Calculated properties

compound & system & functional & remark & lowest stable charge [e] \\
\hline
alpha-quartz SiO₂ & pair made of As on the Si site and Zr on the Si site (As_Si–Zr_Si) & HSE06 & the host may rearrange around As_Si–Zr_Si(-1); shallow levels aren't counted & -1 \\